formula, space group, system, method, result
rhombohedral Li₂ZrTeO₆, R3, -, r2SCAN shifted to the HSE06 gap, n_⊥c (λ = 589 nm) 1.95; refractive index for 589 nm light polarised parallel to the c-axis 1.96
Y3FeZn, C2/m, -, r2SCAN meta-GGA, average net Bader charge per Y atom 1.16 e; average net Bader charge per Fe atom -1.69 e; average net Bader charge per Zn atom -1.80 e
2H-silver cobalt oxide, P6₃/mmc, "Ag vacancy (V_Ag) diffusion, ion charge: 1, path: the easiest", r2SCAN+U on a learned potential's paths, migration barrier 0.62 eV
TiVO₄, -, "slab cut parallel to the (110) plane, ~14 Å thick ({112} of the parent tetragonal lattice), outermost O replaced by Se", DFT (PBEsol), ⟨d_NN⟩ 1.877 Å; geometric thickness (center to center of the outermost atoms) 14.83 Å; substituent–host NN distance in the slab 2.252 Å
Cu₃Sn(100)/WSe₂(0001) stack, -, -, r2SCAN+rVV10, minimum atom–atom distance between film and substrate 2.72 Å; interfacial dipole shift 0.491 eV
orthorhombic ferric borate (FeBO₃), Pnma, for T = 300 K, r2SCAN+U, frequency at 50% cumulative lattice thermal conductivity 99 cm^-1; frequency at 90% cumulative lattice thermal conductivity 232 cm^-1
trigonal Ga₂Rh₄O₉, P-3c1, -, HSE06 hybrid DFT, V/N 10 A^3/atom
P-3m1 ZrSe2(0001) on P42/mnm MgF2(110), -, -, r2SCAN+rVV10 with HSE06 band edges, valence band offset ΔE_v (positive if lower in the substrate) 5.53 eV; conduction band offset ΔE_c (positive if lower in the substrate) -3.25 eV